Simulation summary

With r²SCAN+SOC, we obtain for a neutral Y vacancy (next to 6 Ga, 1 Pd and 7 Pt) in Y2Pt3PdGa2 (P3m1, trigonal) (supercell of 32 atoms) a near-Fermi-level density of states (DOS, window half-width ≈ 0.4 eV) of 0.449 states/eV per atom.
With r²SCAN, we obtain for Pt2PdAl (Fmmm) an unscreened Drude ħω_p of 4.64 eV, a minimum Drude plasma frequency over polarization directions of 4.36 eV, a lowest plasmon energy of 17.73 eV, a solar-weighted absorptance of an optically thick sample of 38 %, a visible light transmission (VLT) through a 10 nm film of 15 % and an energy width ΔE of the hyperbolic window of 0.00 eV.
Calculations on TiPtGa2 (Cmcm, orthorhombic) with r²SCAN yield a calculated band gap in the presence of spin-orbit coupling of 0.00 eV.
With PBEsol, we obtain for lithium rubidium molybdate (I-4, tetragonal) a Hill shear modulus of 10.72 GPa, a Hill Young's modulus EH of 27.46 GPa, an elastic stiffness constant C11 of 48.60 GPa, an elastic stiffness constant C12 of 12.48 GPa and an elastic stiffness constant C13 of 13.34 GPa.
With PBEsol, we obtain for ordered PdTe0.75Se1.25 (P3m1, trigonal) an aggregate compressional wave velocity VP of 3.814 km s⁻¹, an aggregate shear-wave velocity VS of 1.953 km s⁻¹ and a Debye temperature from elastic constants of 236.5 K.
With r²SCAN, we obtain for a (210) slab of TiCoP (Pnma, orthorhombic) (top layer P, then Ti) an out-of-plane displacement of outer phosphorus atoms (positive away from the slab centre) of 0.03 Å.
Calculations on MgWRh2 (P4/mmm, tetragonal) with r²SCAN yield a K0 of 180 GPa.
With r²SCAN+rVV10, we obtain for hexagonal LiPd(0001) on top of rhombohedral Bi4Se3(0001) an interfacial work of separation of 1.39 J m⁻², a shortest distance across the interface of 2.37 Å and a contact potential across the interface of -1.29 eV.